Simulation summary

barium manganese bromide (Ba2MnBr6) (space group P21/c, monoclinic) by r2SCAN+U+rVV10 shifted to the HSE06 gap -> n(0) 1.88, ε∞ 3.53, real part of the complex refractive index at 589 nm 1.92, zero-frequency electronic birefringence Δn(0) 0.019, birefringence at 589 nm 0.020, Abbe no. 32
C12H8CuI2N2O4 (space group P21/c, monoclinic) by r2SCAN+rVV10 shifted to the HSE06 gap -> n(0) 1.80, ε∞ 3.25, real part of the complex refractive index at 589 nm 1.85, zero-frequency electronic birefringence Δn(0) 0.302, birefringence at 589 nm 0.341, Abbe no. 23
strontium zinc uranium oxide (Sr2ZnUO6) (space group P21/c, monoclinic) by r2SCAN shifted to the HSE06 gap + SOC -> n(0) 2.00, ε∞ 4.00, real part of the complex refractive index at 589 nm 2.05, zero-frequency electronic birefringence Δn(0) 0.013, birefringence at 589 nm 0.014, Abbe no. 31
yttrium oxysulfide (space group P63/mmc, hexagonal) by r2SCAN shifted to the HSE06 gap -> n(0) 2.15, ε∞ 4.63, real part of the complex refractive index at 589 nm 2.21, zero-frequency electronic birefringence Δn(0) 0.011, birefringence at 589 nm 0.011, Abbe no. 29; vs observed: Y2O2S (P-3m1): refractive index 2.16
cesium gold iodide (CsAuI6) (space group P-1, triclinic) by r2SCAN+rVV10 shifted to the HSE06 gap -> n(0) 2.64, ε∞ 6.95, real part of the complex refractive index at 589 nm 3.56, zero-frequency electronic birefringence Δn(0) 0.428, birefringence at 589 nm 0.945, direct absorption onset at α = 1 μm⁻¹ 1.70 eV
iron palladium oxide (FePd3O6) (space group Cmmm, orthorhombic) by r2SCAN+U shifted to the HSE06 gap -> n(0) 3.74, ε∞ 14.0, real part of the complex refractive index at 589 nm 4.12, zero-frequency electronic birefringence Δn(0) 0.254, birefringence at 589 nm 0.973, direct absorption onset at α = 1 μm⁻¹ 0.69 eV
CrAsS3 (space group Pnma, orthorhombic) by r2SCAN+rVV10 shifted to the HSE06 gap -> n(0) 3.07, ε∞ 9.40, real part of the complex refractive index at 589 nm 3.61, zero-frequency electronic birefringence Δn(0) 0.136, birefringence at 589 nm 0.236, direct absorption onset at α = 1 μm⁻¹ 1.98 eV
cesium lithium iron sulfide (CsLiFeS2) (space group Cmme, orthorhombic) by r2SCAN shifted to the HSE06 gap -> n(0) 2.19, ε∞ 4.81, real part of the complex refractive index at 589 nm 2.51, zero-frequency electronic birefringence Δn(0) 0.385, birefringence at 589 nm 0.957, direct absorption onset at α = 1 μm⁻¹ 2.38 eV
La3AmO7 (space group Cmcm) by r2SCAN shifted to the HSE06 gap -> n(0) 2.10, ε∞ 4.40, real part of the complex refractive index at 589 nm 2.18, zero-frequency electronic birefringence Δn(0) 0.051, birefringence at 589 nm 0.039, direct absorption onset at α = 1 μm⁻¹ 2.78 eV
sodium europium iron hydride (NaEuFeH6) (space group F-43m, cubic) by r2SCAN shifted to the HSE06 gap -> n(0) 2.57, ε∞ 6.60, direct absorption onset at α = 1 μm⁻¹ 1.70 eV, computed onset–gap separation (E_onset − E_gap) 0.00 eV, direct absorption onset at α = 10 μm⁻¹ 1.70 eV
francium silver gallium chloride (Fr2AgGaCl6) (space group Fm-3m, cubic) by r2SCAN+rVV10 shifted to the HSE06 gap -> n(0) 1.90, ε∞ 3.63, real part of the complex refractive index at 589 nm 1.96, direct absorption onset at α = 1 μm⁻¹ 3.07 eV, computed onset–gap separation (E_onset − E_gap) 0.73 eV, direct absorption onset at α = 10 μm⁻¹ 4.24 eV
Na3Br2Cl (space group Immm) by r2SCAN+rVV10 shifted to the HSE06 gap -> n(0) 1.66, ε∞ 2.76, real part of the complex refractive index at 589 nm 1.68, zero-frequency electronic birefringence Δn(0) 0.001, birefringence at 589 nm 0.001, Abbe no. 40
NaZn(OH)3·3H2O (space group P-1) by r2SCAN+rVV10 shifted to the HSE06 gap -> n(0) 1.51, ε∞ 2.27, real part of the complex refractive index at 589 nm 1.52, zero-frequency electronic birefringence Δn(0) 0.028, birefringence at 589 nm 0.029, Abbe no. 64
rubidium lanthanum vanadium sulfide (RbLaVS4) (space group P-1, triclinic) by r2SCAN+rVV10 shifted to the HSE06 gap -> n(0) 2.32, ε∞ 5.38, real part of the complex refractive index at 589 nm 2.33, zero-frequency electronic birefringence Δn(0) 0.296, birefringence at 589 nm 0.775, direct absorption onset at α = 1 μm⁻¹ 1.87 eV
Fr3PtO4 (space group I4/mmm) by r2SCAN shifted to the HSE06 gap -> n(0) 2.15, ε∞ 4.64, real part of the complex refractive index at 589 nm 2.63, zero-frequency electronic birefringence Δn(0) 0.472, birefringence at 589 nm 0.676, direct absorption onset at α = 1 μm⁻¹ 2.07 eV
potassium zinc manganese sulfide (K2Zn2MnS4) (space group C2/m, monoclinic) by r2SCAN shifted to the HSE06 gap -> n(0) 2.13, ε∞ 4.55, real part of the complex refractive index at 589 nm 2.21, zero-frequency electronic birefringence Δn(0) 0.075, birefringence at 589 nm 0.091, direct absorption onset at α = 1 μm⁻¹ 3.61 eV
rubidium indium ruthenium oxide (Rb3In3RuO8) (space group R-3m, rhombohedral) by r2SCAN shifted to the HSE06 gap -> n(0) 1.94, ε∞ 3.77, real part of the complex refractive index at 589 nm 2.08, zero-frequency electronic birefringence Δn(0) 0.155, birefringence at 589 nm 0.260, direct absorption onset at α = 1 μm⁻¹ 2.11 eV
Gd2O2ICl (space group P4mm, tetragonal) by r2SCAN+rVV10 shifted to the HSE06 gap -> n(0) 2.06, ε∞ 4.25, real part of the complex refractive index at 589 nm 2.10, zero-frequency electronic birefringence Δn(0) 0.070, birefringence at 589 nm 0.074, Abbe no. 35
RaBe2Si2O7 (space group Pmn21, orthorhombic) by r2SCAN shifted to the HSE06 gap -> n(0) 1.69, ε∞ 2.84, real part of the complex refractive index at 589 nm 1.70, zero-frequency electronic birefringence Δn(0) 0.012, birefringence at 589 nm 0.013, Abbe no. 80
calcium scandium sulfide (CaSc2S4) (space group Pnma, orthorhombic) by r2SCAN shifted to the HSE06 gap -> n(0) 2.54, ε∞ 6.45, real part of the complex refractive index at 589 nm 2.74, zero-frequency electronic birefringence Δn(0) 0.065, birefringence at 589 nm 0.092, direct absorption onset at α = 1 μm⁻¹ 2.76 eV
K3NiF6 (space group I4/m) by r2SCAN+U shifted to the HSE06 gap -> n(0) 1.48, ε∞ 2.18, real part of the complex refractive index at 589 nm 1.49, zero-frequency electronic birefringence Δn(0) 0.070, birefringence at 589 nm 0.079, Abbe no. 41
La4N2Te3 (space group Pnma, orthorhombic) by r2SCAN+rVV10 shifted to the HSE06 gap -> n(0) 2.80, ε∞ 7.82, real part of the complex refractive index at 589 nm 3.21, zero-frequency electronic birefringence Δn(0) 0.080, birefringence at 589 nm 0.191, direct absorption onset at α = 1 μm⁻¹ 1.98 eV
barium tungsten nitride (Ba5WN5) (space group C2/m, monoclinic) by r2SCAN+rVV10 shifted to the HSE06 gap -> n(0) 3.10, ε∞ 9.63, real part of the complex refractive index at 589 nm 2.48, zero-frequency electronic birefringence Δn(0) 0.843, birefringence at 589 nm 0.234, direct absorption onset at α = 1 μm⁻¹ 0.64 eV
CH8BLiN2O (space group C2/c, monoclinic) by r2SCAN+rVV10 shifted to the HSE06 gap -> n(0) 1.56, ε∞ 2.44, real part of the complex refractive index at 589 nm 1.58, zero-frequency electronic birefringence Δn(0) 0.121, birefringence at 589 nm 0.126, Abbe no. 51
potassium thallium bromide (K2Tl3Br5) (space group C2/m, monoclinic) by r2SCAN+rVV10 shifted to the HSE06 gap -> n(0) 1.98, ε∞ 3.91, real part of the complex refractive index at 589 nm 2.06, zero-frequency electronic birefringence Δn(0) 0.142, birefringence at 589 nm 0.165, Abbe no. 16
CsGdZnTe2Se (space group Cmcm, orthorhombic) by r2SCAN+rVV10 shifted to the HSE06 gap -> n(0) 2.51, ε∞ 6.28, real part of the complex refractive index at 589 nm 2.81, zero-frequency electronic birefringence Δn(0) 0.119, birefringence at 589 nm 0.327, direct absorption onset at α = 1 μm⁻¹ 2.24 eV
NaMo(SO4)2 (space group P-3, trigonal) by r2SCAN+U shifted to the HSE06 gap -> n(0) 1.71, ε∞ 2.94, real part of the complex refractive index at 589 nm 1.74, zero-frequency electronic birefringence Δn(0) 0.027, birefringence at 589 nm 0.029, Abbe no. 45
C6H11N9O10 (space group P21, monoclinic) by r2SCAN+rVV10 shifted to the HSE06 gap -> n(0) 1.71, ε∞ 2.94, real part of the complex refractive index at 589 nm 1.76, zero-frequency electronic birefringence Δn(0) 0.057, birefringence at 589 nm 0.095, Abbe no. 19
Rb3La(PO4)2 (space group P-3m1, trigonal) by r2SCAN shifted to the HSE06 gap -> n(0) 1.62, ε∞ 2.63, real part of the complex refractive index at 589 nm 1.64, zero-frequency electronic birefringence Δn(0) 0.003, birefringence at 589 nm 0.004, Abbe no. 60
KNaLi2(SO4)2 (space group P212121, orthorhombic) by r2SCAN shifted to the HSE06 gap -> n(0) 1.52, ε∞ 2.30, real part of the complex refractive index at 589 nm 1.53, zero-frequency electronic birefringence Δn(0) 0.004, birefringence at 589 nm 0.004, Abbe no. 87
sodium neptunium chloride (NaNpCl4) (space group Imma, orthorhombic) by r2SCAN+rVV10 shifted to the HSE06 gap -> n(0) 1.66, ε∞ 2.76, real part of the complex refractive index at 589 nm 1.69, zero-frequency electronic birefringence Δn(0) 0.078, birefringence at 589 nm 0.090, Abbe no. 35
silver tetrafluoroaurate (space group Immm, orthorhombic) by r2SCAN+rVV10 shifted to the HSE06 gap -> n(0) 1.76, ε∞ 3.10, real part of the complex refractive index at 589 nm 1.80, zero-frequency electronic birefringence Δn(0) 0.218, birefringence at 589 nm 0.243, Abbe no. 25